rhombohedral AgF6Pt (space group R-3), relaxed from P-1 by RPA@r²SCAN => energy relative to the R-3 phase 0.05 meV atom⁻¹